Computed values

compound & space group & system & method & Λ_median of heat-carrying phonons [nm] & median speed of heat-carrying phonons [km s⁻¹] & median phonon lifetime (heat-carrying modes) [ps] \\
\hline
Eu1 Rb1 S4 Si1 & P212121, No. 19 & 600 K & r2SCAN+rVV10 & 9.3 & 1.8 & 4.4 \\
Ge1 S1 & P3m1, No. 156 & 300 K & r2SCAN+rVV10 & 27 & 2.4 & 10 \\